DFT results

With HSE06 hybrid DFT, we obtain for Z phase (CrTaN) a D(E) averaged from about 0.4 eV below to about 0.4 eV above E<sub>F</sub> of 0.272 states/eV per atom.
Calculations on sodium bismuth vanadium selenide (Na<sub>3</sub>Bi<sub>2</sub>VSe<sub>6</sub>) (C2/m) with r2SCAN+rVV10 yield a shortest V–Se bond length of 2.62 Å, a shortest Bi–Se bond length of 2.91 Å and a shortest Na–Se bond length of 2.92 Å.
With DFT (PBEsol), we obtain for MoMgSrBaO<sub>6</sub> (F-43m) a mean high-frequency relative permittivity of 4.929, an isotropically averaged refractive index n(λ → ∞) of 2.220 and a Δn (n<sub>e</sub> − n<sub>o</sub>) of 0.000.
Calculations on potassium sodium cerium sulfide (K<sub>3</sub>NaCe<sub>2</sub>S<sub>6</sub>) (C2/m) with r2SCAN+rVV10 shifted to the HSE06 gap yield a long-wavelength refractive index of 2.25, a high-frequency dielectric constant ε<sub>∞</sub> of 5.07, a real part of the complex refractive index at 589 nm of 2.51, a Δn (long-wavelength limit) of 0.180, a birefringence at 589 nm of 0.322 and a lowest photon energy with direct absorption coefficient α<sub>dir</sub> ≥ 1 μm⁻¹ of 2.61 eV.
With r2SCAN meta-GGA, we obtain for Cu<sub>3</sub>Al intermetallic (I4/mmm) a ħω_p (intraband, unscreened) of 8.66 eV, a minimum Drude plasma frequency over polarization directions of 8.24 eV, a lowest plasmon energy of 17.91 eV, a plasmonic FOM (−Re ε/Im ε) at 633 nm of 3.8, a percentage of solar radiation absorbed by an opaque slab of 22 % and a visible light transmittance of a 10 nm film of 53 %.
Calculations on magnesium fluoride (MgF<sub>2</sub>) (P-3m1) with r2SCAN+rVV10 yield a density ρ of 2.97 g/cm3 and a cohesive energy per atom of 4.93 eV/atom. Experimentally, MgF2 (P42/mnm) has a density of 3.18 g/cm³ (Irtran 1) and a cohesive energy of 5.08 eV per atom.
With r2SCAN meta-GGA, we obtain for MnCu intermetallic (P4/mmm) a bulk modulus B<sub>0</sub> of 116 GPa.
With HSE06 hybrid DFT, we obtain for C<sub>14</sub>H<sub>11</sub>ClN<sub>2</sub>O<sub>4</sub>S (P2<sub>1</sub>) a calculated band gap of 4.38 eV.
Calculations on Mg<sub>2</sub>RhO<sub>5</sub>B (Pbam) with HSE06 hybrid DFT yield a calculated smallest valence-to-conduction band separation at the same k-point of 3.54 eV and a calculated fundamental gap including spin–orbit effects of 3.53 eV.
Calculations on sodium silver neptunium bromide (NaAgNpBr<sub>6</sub>) (P-31c) with r2SCAN+U yield a Np spin moment magnitude (with SOC) of 2.85 Bohr magnetons.
With HSE06 + spin-orbit coupling, we obtain for strontium zinc phosphide (Sr<sub>3</sub>Zn<sub>2</sub>P<sub>4</sub>) (C2/m) a thermoelectric power of the undoped crystal at 300 K of 28 μV K⁻¹, a thermoelectric power of the undoped crystal at 600 K of 15 μV K⁻¹ and a thermoelectric power of the undoped crystal at 900 K of 5 μV K⁻¹.
Calculations on rhodium tin arsenide (Rh<sub>2</sub>SnAs) (Pmn2<sub>1</sub>) with r2SCAN meta-GGA yield an average volume per atom of 16.9 A^3/atom.
Calculations on hafnium zirconium oxide (Hf<sub>7</sub>ZrO<sub>16</sub>) (P1) (absolute temperature 600 K) with r2SCAN meta-GGA yield a Λ<sub>median</sub> of heat-carrying phonons of 24 nm, a median group velocity of heat-carrying phonons of 3.0 km/s and a median lifetime of heat-carrying phonons of 6.8 ps.
Calculations on Ni<sub>2</sub>Pt<sub>3</sub>Cu<sub>3</sub> intermetallic (Immm) with r2SCAN meta-GGA yield a free-carrier plasma frequency of 3.81 eV, a Fermi-surface rms average of v<sub>F</sub> of 3.23 ×10⁵ m/s, an interconnect figure of merit ρλ of 13.2 ×10⁻¹⁶ Ω m², a minimum plasma frequency of 3.06 eV, a Drude plasma energy (maximum over directions) of 4.44 eV and a ρλ product along the best axis of 9.95 ×10⁻¹⁶ Ω m².
With DFT (PBEsol), we obtain for scandium bismuth selenide (ScBiSe) (I4/mmm) an average volume per atom of 24.3 A^3/atom.
With PET-OMat-S (machine-learned potential), we obtain for ZrZnBi intermetallic (I4/mmm) an average volume per atom of 23.1 A^3/atom.
With r2SCAN+D3(BJ), we obtain for Rb2ZrCl6 (R-3) (remark: without LO-TO splitting) a highest phonon wavenumber at q = 0 (without LO–TO splitting) of 333 cm^-1.
With rigid-ion Morse (force field), we obtain for zinc zirconium oxide (ZnZrO<sub>3</sub>) (Pnma) a G<sub>VRH</sub> of 96.14 GPa, a Young's modulus (Voigt–Reuss–Hill average) of 226.4 GPa, a polycrystalline Poisson's ratio ν (Hill average) of 0.177, an aggregate compressional wave velocity V<sub>P</sub> of 6.448 km/s, a shear sound speed (polycrystalline) of 4.038 km/s and a Debye temperature derived from elastic moduli of 586.2 K.
Calculations on scandium indium oxide (ScInO<sub>3</sub>) (Pmn2<sub>1</sub>) with r2SCAN meta-GGA (remark: doubtful) yield a directional harmonic mean hole mass ⟨1/m<sub>h</sub>*⟩⁻¹ of 1.911 m_0.
With HSE06+BSE, we obtain for a sheet of InCl3 a binding energy of the first direct exciton of 2.156 eV and an energy of the first bright exciton of 3.298 eV.
With r2SCAN+U, we obtain for Pb2BiFeO6 (C2/m) an average Bader charge of Pb of 1.42 e, an average Bader charge of Bi of 2.55 e, an average Bader charge of Fe of 1.96 e and an average Bader charge of O of -1.22 e.
With PBEsol+DMFT at 600 K, we obtain for MgFeGaO4 (Imma) a fractional character of one magnetic ion type at the poorer band-gap edge from DMFT of 41 %.
Calculations on the (1 0 0) surface of calcium zinc germanide (CaZn<sub>3</sub>Ge<sub>2</sub>) (C2/m) (14.4 Å thin film) with r2SCAN meta-GGA yield a surface energy γ of 0.92 J/m2.
With r2SCAN meta-GGA, we obtain for NbFe<sub>4</sub>Ir intermetallic (F-43m) an electric field gradient V<sub>zz</sub> at Nb of 0.00 ×10²¹ V/m², an electric field gradient V<sub>zz</sub> at Fe of -4.91 ×10²¹ V/m², a quadrupole asymmetry parameter for iron of 0.00 and an electric field gradient V<sub>zz</sub> at Ir of 0.00 ×10²¹ V/m².